First-principles data

Formula	Space group	System	Method	Sommerfeld coefficient γ [mJ/(mol K²)]
CoAg₃Zn₄ (110) surface	P4/mmm	8.0 Å film	PBEsol+DMFT	34.256
TiAuZnAl	Pmmm	-	PBEsol+DMFT	6.072
ZrTiN₂ (001) surface	I4₁/amd	4.4 Å film	PBEsol+DMFT	5.640
Zn2CoNi	C2/m	-	PBEsol+DMFT	25.404